Simulation summary

PbSiGe<sub>2</sub> (space group C2/m) | r²SCAN | unit-cell volume 417.3 Å³ | number of atoms in the cell 16
Cs<sub>2</sub>TeCl<sub>4</sub>IBr (space group I4mm) | PET-OMat-S (machine-learned potential) | unit-cell volume (18 atoms) 702.3 Å³
AlHo<sub>3</sub>C<sub>3</sub> (space group Pmma) | r²SCAN | unit-cell volume 244.6 Å³ | number of formula units Z 2
In (space group I4/mmm) | MS2 | unit-cell volume (2 atoms) 51.04 Å³ | volume per atom 25.52 Å³
BaRaLi<sub>2</sub>H<sub>6</sub> (space group Fm-3m) | r²SCAN | unit-cell volume 534.8 Å³ | number of atoms in the cell 40
cubic BaSnO3 (space group Pm-3m) | PBEsol | unit-cell volume (5 atoms) 70.37 Å³ | volume per atom 14.07 Å³
B<sub>2</sub>PN (space group P-4m2) | MACE-MPA-0 (machine-learned potential) (remark: doubtful: it relaxed to a cell whose proportions differ from the given one's by over 8%) | unit-cell volume (4 atoms) 35.25 Å³ | volume per atom 8.813 Å³
Ti<sub>2</sub>BaO<sub>5</sub> (space group Pmmn) | PET-MAD-S 1.6 (machine-learned potential) | unit-cell volume (Z = 2) 240.6 Å³
Ag<sub>32</sub>TiSc<sub>31</sub> (space group Im-3m) | r²SCAN | unit-cell volume (128 atoms) 2542 Å³ | volume per atom 19.86 Å³
BiNi<sub>2</sub>Y<sub>2</sub>Sb (space group R3m) | PET-OMat-S (machine-learned potential) | unit-cell volume (hexagonal axes, Z = 3) 396.9 Å³ | volume per atom 22.05 Å³
rock-salt HfC | PBEsol | unit-cell volume 97.88 Å³ | number of formula units Z 4 | volume per atom 12.24 Å³
Al<sub>2</sub>In<sub>3</sub>Zr<sub>3</sub> (space group P-62m) | PBEsol | unit-cell volume (8 atoms) 163.6 Å³
Cl<sub>2</sub>AsF<sub>6</sub> (space group C2/m) | r2SCAN+rVV10 | unit-cell volume 539.6 Å³ | number of atoms in the cell 36 | volume per atom 14.99 Å³
CoPt<sub>2</sub>TiSi<sub>4</sub> (space group Pm) | PBE | unit-cell volume 117.1 Å³ | number of formula units Z 1
Rb2K4O3 (space group C2/m) | r²SCAN | unit-cell volume (18 atoms) 412.4 Å³
Zn<sub>4</sub>SeS<sub>2</sub>Te (space group I-4) | r²SCAN | unit-cell volume 358.2 Å³ | number of formula units Z 2
TlCdCsCl<sub>6</sub> (space group P312) | r²SCAN | unit-cell volume 314.5 Å³ | number of atoms in the cell 9
Fe<sub>2</sub>CoSiO<sub>6</sub> (space group R3) | r2SCAN+U | unit-cell volume (hexagonal axes, Z = 3) 283.2 Å³
Al<sub>2</sub>Fe<sub>7</sub> (space group P-3m1) | HSE06 | unit-cell volume 114.5 Å³ | number of formula units Z 1
Sc2CrO6 (space group I-42m) | r²SCAN | unit-cell volume 209.7 Å³ | number of atoms in the cell 18
Ga<sub>2</sub>Pd<sub>2</sub>Sc (space group P-3m1) | PET-OMAD-S (machine-learned potential) | unit-cell volume (5 atoms) 86.34 Å³ | volume per atom 17.27 Å³
Mg2ZnO3 (space group Cc) | SevenNet-0 (machine-learned potential) | unit-cell volume (Z = 4) 296.2 Å³ | volume per atom 12.34 Å³
SnAu (space group P4/mmm) | PET-OMat-S (machine-learned potential) | unit-cell volume (2 atoms) 44.95 Å³
NiCuRu<sub>4</sub>Ta<sub>2</sub> (space group P4/mmm) | r²SCAN | unit-cell volume 111.2 Å³ | number of formula units Z 1